Computed values

According to r2SCAN with HSE06 band edges, La substituting for Sr in rhombohedral Ba₆SrZr(BO₃)₆ (R3̄) (remark: further charges may be stable) has a number of unpaired spins in charge state +1 of 0.00 and a number of unpaired spins in charge state 0 of 1.

According to DFT-r2SCAN, monoclinic Y₂Fe intermetallic (C2/m) has a DOS(EF) of 0.73 per eV per atom.

According to PBEsol+SOC, L12 Fe₃Pt (Pm3̄m) has a density of states within about 0.4 eV of the Fermi energy of 1.165 states/eV per atom, a largest on-site spin moment of 2.704 Bohr magnetons and a maximum on-site orbital magnetic moment (absolute value) of 0.085 Bohr magnetons. Experiment gives it an ordered moment of 2.7 μB (ordered fcc, for Fe).

At the r2SCAN+rVV10 level, monoclinic sodium lutetium iodide (Na₃LuI₆) (C2) shows an average Bader charge of Na of 0.86 e, an average Bader charge of Lu of 1.94 e and an average Bader charge of I of -0.76 e.

According to DFT-HSE06, a complex of P substituting for Ge and a Si vacancy defect in zinc-blende SiGe (F4̄3m) (an ordered alloy) has a total magnetisation (charge state +1) of 0 Bohr magnetons, a total magnetisation (charge state 0) of 1 Bohr magnetons and a total magnetisation (charge state -2) of 1 Bohr magnetons.

According to GW (G0W0 from r2SCAN), orthorhombic thallium strontium bismuth oxide (TlSr₂BiO₅) (Immm) has a computed band gap of 3.30 eV.

According to DFT-HSE06, orthorhombic cesium cadmium hafnium sulfide (Cs₂CdHfS₄) (Fddd) has a computed min. direct gap of 4.01 eV, a bandgap calculated with spin–orbit coupling (SOC) of 3.99 eV and a computed lowest direct bandgap including spin-orbit interaction of 4.01 eV.

At the mBEEF level, half-Heusler TiPtGe (F4̄3m) (-1.5% biaxial strain in the (110) plane) shows a computed min. direct gap of 1.894 eV.

According to DFT-r2SCAN, rhombohedral KBe₂(BO₃)F₂ (R32) (remark: signs depend on the cell's orientation) has a piezoelectric coefficient d11 of -0.2 pC/N and a piezoelectric coefficient d14 of 1.5 pC/N.

At the r2SCAN+D3(BJ) level, an atomically thin sheet of HfSSe (two layers, parallel, Se over S) (remark: doubtful) shows a conduction band minimum below the vacuum level of 4.94 eV.

According to DFT-r2SCAN, SrAgP3O9 (P-1) has an Ag 4d orbital occupancy per atom of 9.9, a silver 4d band centre (filled states only, valence band top at zero) of -1.02 eV, a P 3p orbital occupancy per atom of 1.0, a phosphorus 3p band centre (filled states only, valence band top at zero) of -6.39 eV, an O 2p orbital occupancy per atom of 4.9 and an oxygen 2p band centre (filled states only, valence band top at zero) of -3.97 eV.

According to DFT-r2SCAN, monoclinic CaP₄O₁₁ (P2₁/c) has a stiffness coefficient c44 of 25.4 GPa, a stiffness coefficient c55 of 20.6 GPa, a stiffness coefficient c66 of 26.9 GPa, a stiffness coefficient c15 of 1.9 GPa, a stiffness coefficient c25 of 7.4 GPa and a stiffness coefficient c35 of 14.1 GPa.

At the DFT-r2SCAN level, Li2PuPN (I4/mcm) shows a Pu 6d orbital occupancy per atom of 2.3, a plutonium 6d band centre (filled states only, valence band top at zero) of -3.30 eV, a Pu 5f orbital occupancy per atom of 5.2, a plutonium 5f band centre (filled states only, valence band top at zero) of -1.01 eV, a P 3p orbital occupancy per atom of 4.0 and a phosphorus 3p band centre (filled states only, valence band top at zero) of -1.83 eV.

According to r2SCAN+rVV10, MnTi2S6 (P-3m1) has a Mn 3d orbital occupancy per atom of 5.2, a manganese 3d band centre (filled states only, valence band top at zero) of -3.69 eV, a Ti 3d orbital occupancy per atom of 2.6, a S 3p orbital occupancy per atom of 4.5 and a sulfur 3p band centre (filled states only, valence band top at zero) of -3.11 eV.

According to r2SCAN with HSE06's shift, amorphous Si43Ca39Al18 oxide (remark: a learned potential made the glass) has a computed Eg (Tauc) of 6.388 eV and a refractive index (633 nm) of 1.623.

At the r2SCAN+rVV10 level, tetragonal calcium bismuth phosphide (Ca₅BiP₂) (I4/mcm) shows a rigidity modulus of 34.1 GPa, a Young's modulus (Y) of 81.3 GPa, a Poisson's ratio σ of 0.19, a volumetric mass density of 3.61 g cm⁻³, a bulk modulus of 43.8 GPa and a universal anisotropy index (5G_V/GR + KV/KR − 6) of 0.09.